Calculations on Bi₂SeS₂ [No. 166] with r2SCAN+rVV10 yield a net magnetic moment of 0.00 μB per atom.

Calculations on AgZnGaTe₃ [No. 8] with DFT (r2SCAN) yield a bulk modulus of 47 GPa.

With DFT (r2SCAN), we obtain for ZrTa₂C (100) [No. 65] (outermost layer ZrTa₂C, subsurface ZrTa₂C) a surface energy of 2.30 J/m².

With r2SCAN+rVV10, we obtain for AgAlTeS (111̄) [No. 9] (outermost layer Ag, subsurface S, from the bulk band edges) a surface electron affinity of 3.71 eV.

Calculations on a (010) slab of Ba₂PtAuAl₄ (about 8 Å thick, orientation given in the ordered crystal's axes, with gallium in place of the outermost aluminum) with DFT-PBEsol yield a work function of 3.64 eV.

With r2SCAN+rVV10, we obtain for Ba₂AuAs [No. 160] a gap slope with pressure of -8.7 meV/GPa, a calculated gap slope with log volume of 0.24 eV, a calculated least direct gap slope with log volume of -0.19 eV and a hydrostatic bulk modulus of 27.7 GPa.

With DFT (r2SCAN), we obtain for rock-salt ZrP a density of 5.48 g/cm³, a cohesive energy of 6.05 eV/atom and a states at Fermi level of 0.454 per eV per atom. Experiment gives it a density of 5.43 g/cm³ (α, X-ray).

With DFT (r2SCAN), we obtain for MAB phase Mn₂AlB₂ an electrons per atom (filled shells, Mn 3d) of 5.9, a band centre from the Fermi level (filled shells, Mn 3d) of -2.53 eV, an electrons per atom (filled shells, Al 3p) of 2.2, a band centre from the Fermi level (filled shells, Al 3p) of -4.42 eV, an electrons per atom (filled shells, B 2p) of 2.7 and a band centre from the Fermi level (filled shells, B 2p) of -5.40 eV.

With phonons at Γ and the response to a field (r2SCAN), we obtain for LiAgGa₂S₄ [No. 82] a static permittivity, as AMSET was given it of 8.1 and a polar phonon's effective energy of 42 meV.

Calculations on OsGe2 [C2/m] with HSE06+SOC yield a undoped Seebeck coefficient (300 K) of 174 μV/K, a undoped Seebeck coefficient (600 K) of 99 μV/K and a undoped Seebeck coefficient (900 K) of 74 μV/K.

Calculations on V_Y in YB₃O₆ [No. 72] (growth conditions giving the lowest defect formation energy) with r2SCAN with HSE06 band edges (remark: further charges may be stable) yield a formation energy with Fermi level in mid gap of 2.22 eV.

With r2SCAN+rVV10, we obtain for Na₂TlLaI₆ [No. 146] an electrons per atom (filled shells, Tl 6s) of 2.0, a band centre from the valence band top (filled shells, Tl 6s) of -3.77 eV, an electrons per atom (filled shells, Tl 6p) of 0.9, an electrons per atom (filled shells, La 5d) of 1.7, an electrons per atom (filled shells, La 4f) of 0.2 and a band centre from the valence band top (filled shells, La 4f) of -0.99 eV.

Calculations on Nb₅Pt₃ [No. 65] with DFT (r2SCAN) yield a unscreened plasma energy of free electrons of 4.39 eV, a least unscreened plasma energy over polarisations of 3.48 eV, a lowest plasmon of 13.11 eV, a plasmonic quality −ε1/ε2 at 633 nm of 0.20, a sunlight absorbed by an opaque piece of 34 % and a daylight through a 10 nm film of 17 %.

Calculations on n-type conduction in α-WO₃ [No. 129] with HSE06+SOC yield a Seebeck coefficient at 900 K (doping 1e+18 per cm³) of -605 μV/K, a Seebeck coefficient at 900 K (doping 1e+19 per cm³) of -407 μV/K, a Seebeck coefficient at 900 K (doping 1e+20 per cm³) of -210 μV/K and a Seebeck coefficient at 900 K (doping 1e+21 per cm³) of -45 μV/K.

Calculations on CaMg9Au3 [C2/m] with DFT (r2SCAN) yield a unscreened plasma energy of free electrons of 5.08 eV, a least unscreened plasma energy over polarisations of 4.84 eV, a lowest plasmon of 10.34 eV, a plasmonic quality −ε1/ε2 at 633 nm of 1.4, a sunlight absorbed by an opaque piece of 21 % and a daylight through a 10 nm film of 30 %.

Calculations on Cs₃Sr(BO₃)₂ [No. 164] with DFT (r2SCAN) yield a magnetisation of 0.050 T and a spin polarisation at Fermi level of -100 %.

With DFT (r2SCAN), we obtain for CoIrZnAl [No. 216] a volume of 12.8 Å³ per atom.

With r2SCAN+rVV10, we obtain for amorphous Se₉₅Si₅ (remark: a learned potential made the glass; this method failed its lab check; its conductivities tend to be low) a Allen-Feldman thermal conductivity at 300 K of 0.131 W/(m K) and a thermal diffusivity at 300 K of 0.104 mm²/s.

With DFT (r2SCAN), we obtain for Hf3RhAu2Al3 [P-62m] a field gradient Vzz (Hf) of -12.1 ×10²¹ V/m², a field gradient's asymmetry (Hf) of 0.60, a quadrupole coupling size (Hf) of 987 MHz, a highest NQR line (Hf) of 204 MHz, a field gradient Vzz (Rh) of -6.22 ×10²¹ V/m² and a field gradient's asymmetry (Rh) of 0.00.

Calculations on Mg₂RuAl₃ [No. 194] with DFT (r2SCAN) yield a states at the Fermi level per eV per atom of its element (Ru 4d) of 1.09 and a states at the Fermi level per eV per atom of its element (Al 3p) of 0.56.

With DFT (r2SCAN), we obtain for Mn3Si4 [I4/mmm] an elastic constant (C11) of 359 GPa, an elastic constant (C12) of 188 GPa, an elastic constant (C13) of 139 GPa, an elastic constant (C33) of 440 GPa, an elastic constant (C44) of 54.8 GPa and an elastic constant (C66) of 136 GPa.

With r2SCAN+rVV10, we obtain for La₅Fe₂Te₂ [No. 64] a formation energy of -0.67 eV per atom.

With r2SCAN+rVV10, we obtain for Mo(O₂)F₅ [No. 71] a magnetisation of 0.29 T.

Calculations on ZrMoB3 [Cmcm] with DFT (r2SCAN) yield a colour CIELAB (L*) of 79, a colour CIELAB (a*) of 2, a colour CIELAB (b*) of 5 and a colour CIELAB (C*) of 6.